Calculated properties

compound & symmetry & functional & mean Bader basin volume (Sr) [Å³] & mean Bader basin volume (Sc) [Å³] & mean Bader basin volume (Pd) [Å³] & mean Bader basin volume (Sn) [Å³] \\
\hline
Sn$_{3}$Pd$_{4}$ScSr$_{2}$ & P$\bar{4}$m2 & r2SCAN & 19.7 & 13.3 & 25.8 & 25.3 \\